Calculated properties

PbCuNiF6 (C2/c) by r2SCAN+U => E_hull 29 meV atom⁻¹, density ρ 5.75 g cm⁻³, SOC-corrected formation energy -2.189 eV/atom
Ca2CdBiSb (Cmc21) by r2SCAN+rVV10 => E_hull 0.0 meV atom⁻¹, energy of cohesion 3.11 eV/atom, density ρ 5.81 g cm⁻³, SOC-corrected formation energy -0.876 eV/atom
rhombohedral CaUAs₂ (R-3m) by r2SCAN+rVV10 => E_hull 0.0 meV atom⁻¹, energy of cohesion 4.87 eV/atom, density ρ 6.87 g cm⁻³, SOC-corrected formation energy -1.288 eV/atom
monoclinic MgHgI₃ (C2/m) by r2SCAN+rVV10 => E_hull 66 meV atom⁻¹, energy of cohesion 2.17 eV/atom, density ρ 5.36 g cm⁻³, SOC-corrected formation energy -0.772 eV/atom
orthorhombic TlCeCuSe₃ (Cmcm) by r2SCAN+rVV10 => E_hull 0.0 meV atom⁻¹, energy of cohesion 4.32 eV/atom, density ρ 6.86 g cm⁻³, SOC-corrected formation energy -1.138 eV/atom
orthorhombic Rb₂PdBr₃F (Amm2) by r2SCAN+rVV10 => E_hull 11 meV atom⁻¹, energy of cohesion 3.23 eV/atom, density ρ 4.26 g cm⁻³
monoclinic CuBr₂ (C2/m) by r2SCAN+rVV10 => E_hull 0.0 meV atom⁻¹, energy of cohesion 2.79 eV/atom, density ρ 4.93 g cm⁻³ [experiment: cohesive energy 2.27 eV per atom (heats of formation), density 4.77 g/cm³ (monoclinic)]
triclinic LiMnBr₄ (P-1) by r2SCAN+U+rVV10 => E_hull 38 meV atom⁻¹, density ρ 4.15 g cm⁻³
hexagonal K₂Se₂ (P-62m) by r2SCAN+rVV10 => E_hull 0.0 meV atom⁻¹, energy of cohesion 2.92 eV/atom, density ρ 2.90 g cm⁻³
orthorhombic LiGaH₄ (Cmcm) by r²SCAN => E_hull 15 meV atom⁻¹, energy of cohesion 2.44 eV/atom, density ρ 1.99 g cm⁻³
Cu2(OH)3Cl (P21/c) by r2SCAN+U => E_hull 0.0 meV atom⁻¹, density ρ 3.76 g cm⁻³ [experiment: Cu2(OH)3Cl (atacamite, Pnma): density 3.77 g/cm³ (specific gravity)]
orthorhombic Ba₃WN₄ (Pmn2₁) by r²SCAN => E_hull 84 meV atom⁻¹, energy of cohesion 5.21 eV/atom, density ρ 6.05 g cm⁻³, SOC-corrected formation energy -1.050 eV/atom